Computed values

r2SCAN run on orthorhombic Ca2NiB10 (Pbam, No. 55) finished: mean imaginary dielectric constant ε₂ due to interband transitions at wavelengths of 800 to 2500 nm = 5.4